DFT results

Crystal & Functional & Density [g/cm³] & States at Fermi level [per eV per atom] \\
\hline
half-Heusler HoPtSb & DFT (PBE) & 11.16 & 0.00 \\